First-principles data

3R-WS2 in R3m, V on W's site
functional: HSE06 hybrid DFT
trap level E$_{t}$ − E$_{v}$ (0/1-): 0.09 eV
trap depth E$_{c}$ − E$_{t}$ (0/1-): 1.51 eV

MnMgLi$_{4}$O$_{6}$ in C2, no. 5
functional: r²SCAN+U
Mn atomic magnetic moment μ(Mn): 2.51 Bohr magnetons

β-Ni$_{2}$P$_{2}$O$_{7}$
functional: r²SCAN+U
splitting between the top valence band and the next same-spin band: 0.00 eV

Y3Pd4Si4 in Immm
functional: r2SCAN meta-GGA
free-carrier plasma frequency: 4.18 eV
rms Fermi velocity ⟨v_F²⟩^(1/2): 4.80 ×10⁵ m/s
product of electrical resistivity ρ and carrier mean free path λ: 14.5 ×10⁻¹⁶ Ω m²
min. plasma freq.: 3.71 eV
ħω_p (max): 4.65 eV
resistivity scaling figure of merit ρλ for the best axis: 10.7 ×10⁻¹⁶ Ω m²